Simulation summary

SnAu4Pd (C2/m) was studied in r2SCAN meta-GGA, where its minimum first-shell distance around Pd equals 2.831 Å and its distance from palladium to the furthest atom in its first coordination sphere equals 3.022 Å.